Computed values

r2SCAN run on CuMg26O27 [I4/mmm] (remark: the magnetic order is undecided) finished: net magnetic moment = 1.00 μB/formula unit